Calculated properties

formula & space group & functional & result \\
\hline
Rb₃TlSn₄O₆ & R3 & r2SCAN & cell volume (hexagonal axes, 42 atoms) 970.2 Å³ \\
LaGa2 & P6/mmm & r2SCAN & cell volume (Z = 1) 71.76 Å³ \\